r2SCAN gives orthorhombic erbium manganite (remark: 4f moments left out) a magnetization allowing for noncollinear spins of 0.00 T and a net magnetic moment per magnetic atom with unconstrained spin directions of 0.00 μ_B. r2SCAN gives AlCuMn2 (Fm-3m) a magnetization allowing for noncollinear spins of 1.01 T and a stabilisation of the most favourable collinear or non-collinear magnetic structure with respect to FM of 90 meV per magnetic atom.